Q: What does DFT-r2SCAN give for NaAlSi3O8 (P-1)?
A: The splitting of the top two valence bands is 0.00 eV.

Task: estimate the r²SCAN+rVV10 result for a random alloy of CdGe0.375Si0.625As2 (I-42d).
Answer: ΔH_mix 0.8 meV atom⁻¹, alloy interaction parameter 0.013 eV per shared site, ρ_calc 5.28 g cm⁻³ and excess volume over the linear Vegard interpolation between end members 0.0 %

Q: What does LAK give for Mn2Fe7 (No. 162) (remark: not the ground state; doubtful)?
A: The average DOS within approximately ±0.2 eV of the Fermi level is 1.555 states/eV per atom.

Q: What does HSE06 + SOC give for GaAl2Te3 (C2/m)?
A: The S (undoped, 900 K) is -250 μV/K.

Q: What does DFT-r2SCAN give for Ta3MnGa2C2 (P3m1)?
A: The V_zz(Mn) is -0.29 ×10²¹ V/m², the Mn quadrupolar asymmetry parameter η_Q is 0.00, the magnitude of e²qQ/h at the Mn site is 2.31 MHz and the highest NQR transition frequency for Mn is 0.694 MHz.

Q: What does r²SCAN's bands fitted to HSE06's (with spin-orbit coupling) give for FeAsP (Pmn21) (temperature: 900, bands: hse06, carriers: holes, doping: 19)?
A: The band-gap energy of the bands employed, from HSE06 with spin-orbit coupling (SOC) is 1.37 eV.

Q: What does r²SCAN+rVV10 give for C14H15BrN2O (No. 4)?
A: The hole mass along the b-axis is 4.1 m₀, the hole effective mass along a direction 6° from [10−1] is 14 m₀ and the hole effective mass along a direction 22° from [101] is 20 m₀.

Task: estimate the DFT-r2SCAN result for LiNbCoGa (F-43m).
Answer: energy above the ground-state hull 0.0 meV atom⁻¹, cohesive energy 4.20 eV/atom and ρ_calc 7.45 g cm⁻³